Computed values

crystal & space group & functional & result \\
\hline
Mn2Fe2BeB4 & Immm & r2SCAN meta-GGA & unit cell volume (18 atoms) 154.8 Å³ \\
ScAuSi & P-6m2 & r2SCAN meta-GGA & unit cell volume 106.3 Å³; number of atoms in the cell 6; volume per atom 17.71 Å³ \\
Ba$_{2}$O$_{6}$PbTe & R$\bar{3}$ & HSE06 hybrid DFT & cell volume V (hexagonal axes) 485.7 Å³; number of formula units Z 3 \\
HfMg$_{4}$O$_{8}$Ti & C2/m & r²SCAN+rVV10 & cell volume V 311.5 Å³; number of atoms in the cell 28; volume per atom 11.13 Å³ \\
Ba2AgO3 & Cmcm & r2SCAN meta-GGA & conventional cell volume (Z = 8) 875.0 Å³ \\
β-LiAl & Fd-3m & DFT (PBEsol) & volume of the conventional unit cell 254.9 Å³; number of formula units Z 8 \\
sodalite-type magnesia & - & PBE+D4 & unit cell volume 181.4 Å³; number of atoms in the cell 12 \\
BMg$_{2}$ & P$\bar{3}$m1 & r2SCAN meta-GGA & unit-cell volume (Z = 2) 94.50 Å³; volume per atom 15.75 Å³ \\
Bi$_{4}$I$_{2}$Sr$_{3}$ & I4/mmm & rev-vdW-DF2 & volume of the conventional unit cell (Z = 2) 649.1 Å³ \\
BeS$_{2}$Zn & Pmn2$_{1}$ & r²SCAN+SOC & volume of the conventional unit cell 134.8 Å³; number of formula units Z 2 \\
ThCoSn & P-62m & r2SCAN meta-GGA & cell volume 189.0 Å³; number of atoms in the cell 9; volume per atom 21.00 Å³ \\
Ba$_{2}$Mg$_{4}$Pb$_{3}$Sb & P$\bar{4}$m2 & DFT (PBEsol) & volume of the conventional unit cell 295.9 Å³; number of formula units Z 1 \\
Al$_{5}$As$_{3}$P$_{2}$ & I$\bar{4}$m2 & optB86b-vdW & volume of the conventional unit cell (20 atoms) 443.6 Å³; volume per atom 22.18 Å³ \\
AlGa$_{3}$Ge$_{4}$Mn$_{4}$ & I4mm & SOGGA & unit-cell volume 342.5 Å³; number of atoms in the cell 24; volume per atom 14.27 Å³ \\
thenardite-type silver sulphate & - & r²SCAN+D3 & cell volume V (56 atoms) 752.6 Å³ \\
Cl$_{4}$CuGa & C2/m & rev-vdW-DF2 & volume of the conventional unit cell 255.0 Å³; number of atoms in the cell 12; volume per atom 21.25 Å³ \\
BaClH$_{3}$Sr & C2/m & DFT (PBEsol) & cell volume V 429.4 Å³; number of atoms in the cell 24 \\
Ru2B3 & P63/mmc & r2SCAN meta-GGA & conventional cell volume (10 atoms) 93.50 Å³ \\
SrIn2Bi & Pmmn & DFT (PBEsol) & unit cell volume (Z = 2) 244.7 Å³; volume per atom 30.59 Å³ \\
Ca$_{2}$LaO$_{6}$Ta & R$\bar{3}$ & MS0 & volume of the unit cell (hexagonal axes, Z = 3) 435.9 Å³ \\
rock-salt manganese(II) sulfide & - & DFT (PBE) & volume of the conventional unit cell 142.8 Å³; number of atoms in the cell 8; volume per atom 17.85 Å³ \\
RbS$_{2}$Sb & C2/c & DFT (PBE) & unit cell volume (Z = 4) 553.3 Å³ \\
CHf$_{4}$N$_{3}$ & Cmmm & DFT-LDA & volume of the unit cell 181.8 Å³; number of atoms in the cell 16; volume per atom 11.37 Å³ \\
PtSn$_{2}$Ti$_{6}$ & P$\bar{6}$2m & MACE-MPA-0 (machine-learned potential) & cell volume V (Z = 1) 162.4 Å³ \\
C$_{3}$MoSiTa & Cm & BEEF-vdW & cell volume V 150.5 Å³; number of atoms in the cell 12 \\
RhSn & Pm$\bar{3}$m & PET-MAD-S 1.6 (machine-learned potential) & cell volume V 33.76 Å³; number of formula units Z 1 \\
Al$_{3}$LaPd$_{2}$ & P6/mmm & PET-OMAD-S (machine-learned potential) & unit-cell volume 109.3 Å³; number of atoms in the cell 6; volume per atom 18.22 Å³ \\
Mg$_{2}$NiO$_{4}$Zn & P4/mmm & DFT (PBE) & unit cell volume 77.04 Å³; number of atoms in the cell 8; volume per atom 9.630 Å³ \\
zinc silicon nitride (ZnSiN$_{2}$) & P$\bar{6}$m2 & rev-vdW-DF2 & unit cell volume (Z = 1) 48.25 Å³; volume per atom 12.06 Å³ \\
Ba2ZnSeO6 & Fm-3m & DFT-LDA & unit cell volume (40 atoms) 498.8 Å³ \\
La$_{3}$Sn$_{7}$ & Cmmm & PET-MAD-S 1.6 (machine-learned potential) & cell volume (Z = 2) 567.9 Å³ \\
GePbCSn & Pmm2 & AM05 & conventional cell volume 93.99 Å³; number of formula units Z 1 \\